First-principles data

TiNbGeC (No. 186)
functional: hybrid DFT (HSE06)
unit cell volume: 108.5 Å³
number of atoms in the cell: 8